Formula, Space group, experiment, Method, Result
C11H22INO2, "P21, No. 4", -, r2SCAN+rVV10 shifted to the HSE06 gap, RI at 589 nm (along b) 1.67; refractive index for 589 nm light polarised at an angle of 20° to the a-axis 1.68; n at 589 nm along the indicatrix axis 40° from the crystallographic c axis 1.69
CaMn2O(PO4)2, "Pnma, No. 62", -, r2SCAN+U shifted to the HSE06 gap, refractive index n along [100] at λ = 589 nm 2.08; RI at 589 nm (along b) 2.32; index of refraction for c-polarized light (589 nm) 2.15
Hg2O(NO3), P21/c, -, r2SCAN+rVV10 shifted to the HSE06 gap, n at 589 nm along the indicatrix axis 33° from the crystallographic c axis 2.07; RI at 589 nm (along b) 2.13; refractive index for 589 nm light polarised at an angle of 22° to the a-axis 2.51
Cs3TmBi2Se6, "C2/m, No. 12", -, r2SCAN+rVV10 shifted to the HSE06 gap, index of refraction at 589 nm for light polarized perpendicular to the ab-plane 2.79; RI at 589 nm (along b) 3.15; refractive index n along [100] at λ = 589 nm 3.15
Rb2U3TaO12, "C2/m, No. 12", -, r2SCAN+U shifted to the HSE06 gap, refractive index along a* (λ = 589 nm) 2.01; RI at 589 nm (along b) 2.02; index of refraction for c-polarized light (589 nm) 2.02
K2Ag2MgBr6, "C2/m, No. 12", -, r2SCAN+rVV10 shifted to the HSE06 gap, n at 589 nm along the indicatrix axis 18° from the crystallographic c axis 1.84; RI at 589 nm (along b) 1.88; refractive index for 589 nm light polarised at an angle of 13° to the a-axis 1.93
Cu(AsF6)F, "Imma, No. 74", -, r2SCAN shifted to the HSE06 gap, refractive index n along [100] at λ = 589 nm 1.45; RI at 589 nm (along b) 1.39; index of refraction for c-polarized light (589 nm) 1.40
Cr3TeI6Cl, "P3m1, No. 156", -, r2SCAN+U+rVV10 shifted to the HSE06 gap, ordinary index no at 589 nm (E ⊥ c) 3.60; index of refraction for c-polarized light (589 nm) 3.34
KTaV2O8, Pnma, -, r2SCAN shifted to the HSE06 gap, refractive index n along [100] at λ = 589 nm 2.08; RI at 589 nm (along b) 2.04; index of refraction for c-polarized light (589 nm) 2.08
Ba3PrRhO6, "R-3c, No. 167", -, r2SCAN shifted to the HSE06 gap, ordinary index no at 589 nm (E ⊥ c) 2.14; index of refraction for c-polarized light (589 nm) 2.27
Ga8O5(BO4)(BO3)3, "Cm, No. 8", -, r2SCAN shifted to the HSE06 gap, n at 589 nm along the indicatrix axis 12° from the crystallographic c axis 1.68; refractive index for 589 nm light polarised at an angle of 32° to the a-axis 1.69; RI at 589 nm (along b) 1.73
Rb(NH3)2F, "C2/c, No. 15", -, r2SCAN shifted to the HSE06 gap, refractive index for 589 nm light polarised at an angle of 21° to the a-axis 1.49; n at 589 nm along the indicatrix axis 11° from the crystallographic c axis 1.50; RI at 589 nm (along b) 1.51
C4H8N10O4, "P21/c, No. 14", -, r2SCAN+rVV10 shifted to the HSE06 gap, refractive index for 589 nm light polarised at an angle of 29° to the a-axis 1.44; RI at 589 nm (along b) 1.77; n at 589 nm along the indicatrix axis 19° from the crystallographic c axis 1.80
Tl3Y(BO3)2, "P-3m1, No. 164", -, r2SCAN shifted to the HSE06 gap, ordinary index no at 589 nm (E ⊥ c) 2.36; index of refraction for c-polarized light (589 nm) 2.14
CaMg2I6, C2/m, -, r2SCAN+rVV10 shifted to the HSE06 gap, refractive index for 589 nm light polarised at an angle of 33° to the a-axis 2.05; RI at 589 nm (along b) 2.09; n at 589 nm along the indicatrix axis 48° from the crystallographic c axis 2.09
X2-Sc2SiO5, C2/c, "refractive index = 1.82 (monoclinic C2/c, single crystal, least principal value)", r2SCAN shifted to the HSE06 gap, refractive index for 589 nm light polarised at an angle of 57° to the a-axis 1.84; RI at 589 nm (along b) 1.85; n at 589 nm along the indicatrix axis 26° from the crystallographic c axis 1.88